crystal & space group & theory & average interband ε₂ between 800 and 2500 nm \\
\hline
TaZr$_2$Te$_6$ & C2/m & r²SCAN+rVV10 & 16 \\
AlCo$_2$Nb$_2$ & P4/mbm & DFT-r2SCAN & 43 \\
ordered Hf$_{0.5}$Zr$_{0.5}$B$_2$ & P6/mmm & DFT-r2SCAN & 25 \\
Ti5Ir4In & P4/mmm & DFT-r2SCAN & 30 \\